| Compound | Space group | Functional | Remark | Result |
|---|---|---|---|---|
| orthorhombic Cs8K4LiAg5BiTa5Te24 | F222, orthorhombic | r²SCAN+rVV10 | - | net moment 0.00 μB/formula unit |
| orthorhombic CdZnSbAs | Pca2_1, orthorhombic | r2SCAN | - | magnetic moment per formula unit 0.00 μB |
| monoclinic Na7Au9S8 | C2, monoclinic | PBEsol | - | total magnetic moment per formula unit 0.00 μB |
| monoclinic Cu2B2Se3S | C2, monoclinic | r²SCANh | - | total magnetization per formula unit 0.00 μ_B |
| Ca6CoPd8Si3 | C2/m | PBEsol | - | magnetic moment per formula unit 0.00 μB |
| rhombohedral MnPd(CN)2 | R-3m, rhombohedral | r2SCAN | - | total magnetic moment per formula unit 0.00 μB |
| D022 MoNi3 | - | r2SCAN | - | magnetic moment per formula unit 0.00 μB |
| rhombohedral CaTa2SbO3N3 | R3, rhombohedral | r2SCAN | - | magnetic moment per formula unit 0.00 μB |
| orthorhombic ScHfN2 | Pmmn, orthorhombic | r2SCAN | - | magnetic moment 0.00 μB/formula unit |
| BaNi2(AsO4)2 | R-3 | r²SCAN+U | - | magnetic moment per formula unit 0.00 μB |
| cubic KSbO3 | Pm-3m, cubic | r2SCAN | - | total magnetic moment 0.00 μB per formula unit |
| trigonal Zr2N2Te | P-3m1, trigonal | r²SCAN+rVV10 | - | magnetic moment per formula unit 0.00 μB |
| triclinic Zr3VTa6Si8 | P1, triclinic | PBEsol | - | net moment 0.41 μB/formula unit |
| monoclinic Ti4VMn | C2/m, monoclinic | r2SCAN | - | total magnetization per formula unit 1.70 μ_B |
| tetragonal Sc2As | P4/nmm, tetragonal | r2SCAN | - | magnetic moment 0.3 μB per formula unit |
| hexagonal LiRhB | P6_3/mmc, hexagonal | r2SCAN | - | net magnetic moment 0.00 μB/formula unit |
| NaGdSi2N4 | Pca21 | HSE06 | the magnetic order is undecided | net moment per formula unit 7.00 μB |
| Cs2BeCrSe4 | Fddd | r²SCAN+rVV10 | - | net magnetic moment 2.0 μB per formula unit |
| CoCuCr4O8 | F-43m | PBEsol | not the ground state; doubtful | magnetic moment per formula unit 8.00 μB |
| Cs4Ag2VPS8 | P1 | r2SCAN | - | total spin moment per formula unit 0.00 μB |
| monoclinic CaMg4O5 | C2/m, monoclinic | HSE06 | - | magnetic moment per formula unit 0.00 μB |
| rhombohedral NiZnAsBr | R-3m, rhombohedral | r²SCAN+rVV10 | - | total magnetic moment per formula unit 0.00 μB |
| rhombohedral GaCrO3 | R3c, rhombohedral | r²SCAN+U | - | net moment per formula unit 3.0 μB |
| orthorhombic Mn4Pt2CuAg | C222, orthorhombic | optB88-vdW | - | total magnetic moment 0.16 μB/formula unit |